r2SCAN+rVV10 gives CuZn(OH)3Cl [P21/m, monoclinic] a volume of the unit cell of 195.8 Å³ and a number of formula units Z of 2.